Calculated properties

[r²SCAN] ZnTaO₃ (100) surface (P1̄, no. 2): surface formation energy = 0.74 J/m2
[r²SCAN] Sc₅Pt₄Sn (P4/mmm, no. 123): imaginary part of the interband dielectric function at 0.5 eV = 63, imaginary part of the interband dielectric function at 0.75 eV = 50, imaginary part of the interband dielectric function at 1 eV = 30, imaginary part of the interband dielectric function at 1.25 eV = 20, imaginary part of the interband dielectric function at 1.5 eV = 16, imaginary part of the interband dielectric function at 2 eV = 10